DFT results

amorphous N52Si48 at 2.686 g/cm³ by r²SCAN+rVV10 (remark: a learned potential made the glass; this method failed its lab check; its conductivities tend to be low) → Allen-Feldman thermal conductivity (100 K) 0.471 W/(m K), Allen-Feldman thermal conductivity (150 K) 0.746 W/(m K), Allen-Feldman thermal conductivity (200 K) 0.952 W/(m K), Allen-Feldman thermal conductivity (250 K) 1.10 W/(m K), Allen-Feldman thermal conductivity (400 K) 1.36 W/(m K), Allen-Feldman thermal conductivity (500 K) 1.44 W/(m K)
amorphous Si55Ge19Nb15Ga11 oxide by r²SCAN+rVV10 (remark: a learned potential made the glass; this method failed its lab check; its conductivities tend to be low) → Allen-Feldman thermal conductivity (100 K) 0.391 W/(m K), Allen-Feldman thermal conductivity (150 K) 0.507 W/(m K), Allen-Feldman thermal conductivity (200 K) 0.580 W/(m K), Allen-Feldman thermal conductivity (250 K) 0.632 W/(m K), Allen-Feldman thermal conductivity (400 K) 0.725 W/(m K), Allen-Feldman thermal conductivity (500 K) 0.759 W/(m K)
amorphous zinc germanium tungsten oxide (Ge/(Zn+Ge+W) = 0.3, W/(Zn+Ge+W) = 0.19) by r²SCAN+rVV10 (remark: a learned potential made the glass; this method failed its lab check; its conductivities tend to be low) → Allen-Feldman thermal conductivity (100 K) 0.394 W/(m K), Allen-Feldman thermal conductivity (150 K) 0.497 W/(m K), Allen-Feldman thermal conductivity (200 K) 0.562 W/(m K), Allen-Feldman thermal conductivity (250 K) 0.607 W/(m K), Allen-Feldman thermal conductivity (400 K) 0.681 W/(m K), Allen-Feldman thermal conductivity (500 K) 0.706 W/(m K)
a-SiLaZrON (20.2 at.% Si, 11.2 at.% La, 7.4 at.% Zr, 39.8 at.% O and 21.4 at.% N) by r²SCAN+rVV10 (remark: a learned potential made the glass; this method failed its lab check; its conductivities tend to be low) → Allen-Feldman thermal conductivity (600 K) 0.862 W/(m K)
a-Te-Sb-Se (16 at.% Sb and 8 at.% Se, balance Te) by r²SCAN+rVV10 (remark: a learned potential made the glass; this method failed its lab check; its conductivities tend to be low) → Allen-Feldman thermal conductivity (600 K) 0.159 W/(m K)
amorphous Zn80Ga20 oxide by r²SCAN+rVV10 (remark: a learned potential made the glass; this method failed its lab check; its conductivities tend to be low) → Allen-Feldman thermal conductivity (100 K) 0.474 W/(m K), Allen-Feldman thermal conductivity (150 K) 0.594 W/(m K), Allen-Feldman thermal conductivity (200 K) 0.672 W/(m K), Allen-Feldman thermal conductivity (250 K) 0.724 W/(m K), Allen-Feldman thermal conductivity (400 K) 0.802 W/(m K), Allen-Feldman thermal conductivity (500 K) 0.825 W/(m K)
amorphous Y76Zr17Si7 oxide by r²SCAN+rVV10 (remark: a learned potential made the glass; this method failed its lab check; its conductivities tend to be low) → Allen-Feldman thermal conductivity (600 K) 1.03 W/(m K)
a-Se-Sb-Ge (17 at.% Sb and 9 at.% Ge, balance Se) by r²SCAN+rVV10 (remark: a learned potential made the glass; this method failed its lab check; its conductivities tend to be low) → Allen-Feldman thermal conductivity (600 K) 0.140 W/(m K)
amorphous boron germanium silicon oxide (Ge/(B+Ge+Si) = 0.34, Si/(B+Ge+Si) = 0.3) by r²SCAN+rVV10 (remark: a learned potential made the glass; this method failed its lab check; its conductivities tend to be low) → Allen-Feldman thermal conductivity (600 K) 0.659 W/(m K)
amorphous Ga85Si15 oxide by r²SCAN+rVV10 (remark: a learned potential made the glass; this method failed its lab check; its conductivities tend to be low) → Allen-Feldman thermal conductivity (100 K) 0.468 W/(m K), Allen-Feldman thermal conductivity (150 K) 0.623 W/(m K), Allen-Feldman thermal conductivity (200 K) 0.724 W/(m K), Allen-Feldman thermal conductivity (250 K) 0.794 W/(m K), Allen-Feldman thermal conductivity (400 K) 0.904 W/(m K), Allen-Feldman thermal conductivity (500 K) 0.938 W/(m K)
a-S-As-Ag (37 at.% As and 5 at.% Ag, balance S) by r²SCAN+rVV10 (remark: a learned potential made the glass; this method failed its lab check; its conductivities tend to be low) → Allen-Feldman thermal conductivity (600 K) 0.206 W/(m K)
a-IGTO (In:Sn:Ga = 54:32:14) by r²SCAN+rVV10 (remark: a learned potential made the glass; this method failed its lab check; its conductivities tend to be low) → Allen-Feldman thermal conductivity (600 K) 0.910 W/(m K)